Compound	Symmetry	Functional	Result
Sr2ZrSnO6	C2/m, No. 12	PBE	unit cell volume (Z = 2) 277.9 Å³; volume per atom 13.89 Å³
Be9V6Mn6Cu8	Fm-3m, No. 225	PBE	unit cell volume 1336 Å³; number of formula units Z 4
orthorhombic Cu2GeSe3	Imm2, No. 44	PBEsol	unit-cell volume (12 atoms) 254.7 Å³; volume per atom 21.23 Å³
Fe2Se3	R-3, No. 148	MACE-MPA-0 (machine-learned potential)	cell volume V (hexagonal axes, Z = 6) 520.2 Å³
Ba3IrMn2O9	R3m, No. 160	PBEsol	volume of the conventional unit cell (hexagonal axes, Z = 3) 585.4 Å³; volume per atom 13.01 Å³
Ga5AsSb4	I-4, No. 82	PBEsol	unit cell volume 545.9 Å³; number of formula units Z 2
BaSr3Au4Sn4	C2/m	SevenNet-l3i5 (machine-learned potential)	unit cell volume 706.5 Å³; number of formula units Z 2; volume per atom 29.44 Å³
AcScSO6	P312, No. 149	r2SCAN	cell volume V (Z = 1) 116.6 Å³
Ba2In2O5	I422, No. 97	r²SCANh	cell volume V (Z = 2) 304.2 Å³
LaInCuTeSe2	Pm, No. 6	PBEsol	unit-cell volume (12 atoms) 329.3 Å³; volume per atom 27.45 Å³
MgZnSe2	P-6m2	PET-MAD-S 1.6 (machine-learned potential)	unit cell volume 93.59 Å³; number of formula units Z 1; volume per atom 23.40 Å³
cubic PbZrO3	-	PBEsol	cell volume V 70.63 Å³; number of atoms in the cell 5